Computed values

Crystal & Symmetry & Functional & Remark & Mean electronic relative permittivity & Long-wavelength refractive index (mean over directions) & expt. \\
\hline
defect chalcopyrite cadmium gallium selenide & I-4 & r2SCAN & - & 6.545 & 2.558 & electronic permittivity = 6.2 (along c) \\
wurtzite-stannite Li$_{2}$CdGeS$_{4}$ & - & PBEsol & - & 5.078 & 2.253 & - \\
Al1 Ga1 In1 N3 & P3m1 & PBEsol & doubtful & 6.709 & 2.590 & - \\
rutile titania & - & PBEsol & - & 7.957 & 2.821 & electronic permittivity = 7.37 (rutile, weighted mean over directions), refractive index = 2.6 (rutile, single crystal, at 1000 nm) \\